Calculated properties

r²SCAN+rVV10 predicts that Hf<sub>2</sub>Se<sub>3</sub>S in P-3m1 has an energy of formation of -1.61 eV per atom. DFT-r2SCAN predicts that Mg2CuAu4 in I4/mmm has a volume of 17.7 Å³ per atom. HSE06 with spin–orbit coupling predicts that the thallium lead zirconium sulfide Tl<sub>2</sub>PbZrS<sub>4</sub> in C2/c has a undoped Seebeck coefficient (600 K) of -52 μV/K and a undoped Seebeck coefficient (900 K) of -44 μV/K. BEEF-vdW predicts that HfTaV2C4 in C2/m (+4.5% uniaxial strain along [100]) (remark: doubtful: the average over energy may be far from the value at the Fermi level itself, and can even change the other way) has a density of states within about 0.2 eV of the Fermi level of 0.412 states/eV per atom. DFT-r2SCAN gives ZrTi<sub>4</sub>Cu intermetallic in P4/mmm a shear modulus of 46.9 GPa, a Young's modulus of 124 GPa, a Poisson ratio of 0.32, a density of 5.56 g/cm³, a hydrostatic bulk modulus of 115 GPa and a universal anisotropy index of 0.86. r²SCAN+rVV10 gives Ar(111) (Fm-3m) on a PbTi<sub>3</sub>O<sub>7</sub>(001) (P2<sub>1</sub>/m) substrate a work of separation of 0.169 J/m², a shortest distance across of 3.27 Å and an interface dipole of -0.324 eV. DFT-r2SCAN predicts that the yttrium ruthenium antimonide YRu<sub>4</sub>Sb<sub>12</sub> in Im-3 has a states at Fermi level with spin-orbit coupling of 0.53 per eV per atom. DFT-r2SCAN gives Pt<sub>2</sub>ZrGa intermetallic in Cmcm an energy of formation of -1.05 eV per atom. r²SCAN+rVV10 gives the lithium magnesium chloride Li<sub>2</sub>Mg<sub>3</sub>Cl<sub>8</sub> in C2/m an energy of formation of -2.19 eV per atom. r²SCAN+rVV10 predicts that the sodium cadmium selenide NaCdSe in P-1 has an energy above hull of 62 meV/atom, a cohesive energy of 2.55 eV/atom and a density of 4.86 g/cm³. DFT-HSE06 gives Rb<sub>2</sub>Yb<sub>2</sub>SbAs in P4mm a calculated band gap of 1.55 eV. DFT-r2SCAN gives Mg<sub>3</sub>AgAu intermetallic in C2/m a states at the Fermi level per eV per atom of its element (Ag 4d) of 0.025 and a states at the Fermi level per eV per atom of its element (Au 5d) of 0.040. MS-B86bl gives the cesium magnesium lead sulfide Cs<sub>2</sub>MgPbS<sub>4</sub> in I-42m a hole mass (harmonic mean over directions) of 1.066 m_e. PET-OMat-S (machine-learned potential) predicts that the titanium phosphide Ti<sub>7</sub>P<sub>3</sub> in P6<sub>3</sub>mc has a shear modulus (Hill average) of 71.34 GPa, a Young's modulus (Hill average) of 182.8 GPa, an elastic constant C11 of 241.2 GPa, an elastic constant C12 of 109.6 GPa, an elastic constant C13 of 78.57 GPa and an elastic constant C33 of 237.7 GPa. DFT-r2SCAN gives the point defect O<sub>C</sub> in V<sub>2</sub>AlC MAX phase (1 out of 8) a lattice constant a of 2.880 Å, a lattice constant c of 13.12 Å, a mean distance from the doped site to its 6 nearest neighbours of 2.029 Å and a change in volume per atom of -0.192 %. DFT-r2SCAN gives La<sub>2</sub>Ni<sub>4</sub>In<sub>3</sub> intermetallic in Cmce a states at the Fermi level per eV per atom of its element (La 5d) of 0.58, a states at the Fermi level per eV per atom of its element (La 4f) of 0.069, a states at the Fermi level per eV per atom of its element (Ni 3d) of 0.57, a states at the Fermi level per eV per atom of its element (In 5s) of 0.040 and a states at the Fermi level per eV per atom of its element (In 5p) of 0.50. WC predicts that the magnesium silver zinc selenide MgAgZn<sub>2</sub>Se<sub>4</sub> in I-42m has an energy of formation of -0.56 eV per atom. DFT-r2SCAN predicts that face-centered cubic Hf has a mean Bader basin volume (Hf) of 22.3 Å³. DFT-PBEsol gives Co2NaSe2 in #139 an energy of formation of -0.42 eV per atom. DFT-r2SCAN gives V<sub>2</sub>PdPt<sub>5</sub> intermetallic in Pbam a plasma frequency of 3.91 eV, a rms Fermi velocity of 3.10 ×10⁵ m/s, a resistivity times mean free path of 11.5 ×10⁻¹⁶ Ω m², a lowest plasma frequency of 3.78 eV, a highest plasma frequency of 3.97 eV and a resistivity times mean free path along best axis of 10.9 ×10⁻¹⁶ Ω m². r²SCAN+U+rVV10 predicts that I6SnTlV in #149 has an electron mass (in the ab plane) of 3.4 m_e and an electron mass (along c) of 10 m_e. SOGGA11 gives the magnesium beryllium lead arsenide MgBePb<sub>2</sub>As<sub>4</sub> in I-4 an energy of formation of -0.09 eV per atom. r²SCAN+rVV10 predicts that amorphous Zr60Y40 oxide (remark: a learned potential made the glass) has a density of 5.39 g/cm³. DFT-r2SCAN gives the calcium titanium nitride CaTiN<sub>2</sub> in Pmmn a highest mode slope of 5.0 cm-1/GPa, a highest mode Gruneisen parameter of 0.71, a least Gruneisen parameter of modes from 50 cm-1 of -2.93 and a bulk modulus of 121 GPa. DFT-r2SCAN gives Nb3Au2 in I4/mmm a shear modulus of 40.5 GPa, a Young's modulus of 113 GPa, a Poisson ratio of 0.40, a density of 12.7 g/cm³, a hydrostatic bulk modulus of 187 GPa and a universal anisotropy index of 12. DFT-r2SCAN predicts that FeRh<sub>5</sub>Pd<sub>2</sub> intermetallic in I4/mmm has a resistivity times mean free path along worst axis of 10.8 ×10⁻¹⁶ Ω m² and a spin polarisation of current of -2 %. DFT-r2SCAN predicts that the (100) surface of Mg2WO5 in Cmcm (ending in Mg2WO5 over Mg2WO5, from the bulk band edges) has a surface ionization energy of 7.06 eV. r²SCAN+rVV10 gives MgTa<sub>2</sub>O<sub>6</sub>(101) (P4<sub>2</sub>/mnm) on a SiO<sub>2</sub>(10-10) (P3<sub>2</sub>21) substrate a shortest distance across of 1.60 Å. DFT-r2SCAN gives Yb3P6O6N8 in P-3 (at 600 K) a median speed (heat carriers along the best direction) of 1.4 km/s and a median lifetime (heat carriers along the best direction) of 0.53 ps. r²SCAN with HSE06 band edges gives the point defect Ta<sub>i</sub> in wolframite-type GaTaO<sub>4</sub> (remark: further charges may be stable) a transition level above valence band (0/-1) of 4.38 eV, a transition level below conduction band (0/-1) of 0.76 eV, a transition level above valence band (-1/-2) of 4.94 eV and a transition level below conduction band (-1/-2) of 0.20 eV. DFT-r2SCAN predicts that a (110) slab of potassium palladium niobium oxide KPdNb<sub>7</sub>O<sub>19</sub> in Pc (remark: may be polar) has a surface energy of 0.83 J/m². DFT-r2SCAN predicts that WCr2Rh9 in R3m has a bulk modulus of 257 GPa.